## three-coordinate oxygen vacancy neighboring scandium and aluminum in a 4.4 nm HfO$_2$ film with a 3.58 nm SiO$_2$ underlayer
HSE06 defect levels and relaxation energies in a Poisson and trap-rate device model results
memory window width: 2.64 V
common logarithm of the retention lifetime in seconds: 6.27
log₁₀(t$_{erase}$/s): -3.31